Simulation summary

1. C30H20Co2N6O8 [P-1, triclinic]: r2SCAN+rVV10 layer thickness between outermost nuclei 9.68 Å, layer spacing in the crystal 8.35 Å, shortest contact between layers 2.15 Å
2. C9H8MnO6 [P2_1, monoclinic]: r2SCAN+rVV10 layer thickness between outermost nuclei 12.20 Å, layer spacing in the crystal 9.57 Å, shortest contact between layers 2.25 Å
3. Se4TeV [P-1, triclinic]: r2SCAN+rVV10 layer thickness between outermost nuclei 3.77 Å, layer spacing in the crystal 5.48 Å, shortest contact between layers 3.39 Å
4. NiPS [Pbcn, orthorhombic]: r2SCAN+rVV10 layer thickness between outermost nuclei 3.93 Å, layer spacing in the crystal 6.38 Å, shortest contact between layers 3.08 Å
5. Ba2RhZn [P63/mmc]: r2SCAN+rVV10 layer thickness between outermost nuclei 4.10 Å, layer strain when freed 0.6 %, layer spacing in the crystal 8.50 Å, shortest contact between layers 5.02 Å
6. HfTe2 [P-3m1, trigonal]: r2SCAN+rVV10 layer thickness between outermost nuclei 3.49 Å, layer strain when freed 0.0 %, layer spacing in the crystal 6.76 Å, shortest contact between layers 4.00 Å
7. BaCuNiSr [R3m, rhombohedral]: r2SCAN+rVV10 layer thickness between outermost nuclei 3.94 Å, layer strain when freed 0.6 %, layer spacing in the crystal 8.07 Å, shortest contact between layers 4.72 Å
8. C7H14AgF3O3S4Si [P2_1, monoclinic]: r2SCAN+rVV10 layer thickness between outermost nuclei 14.52 Å, layer spacing in the crystal 13.31 Å, shortest contact between layers 2.17 Å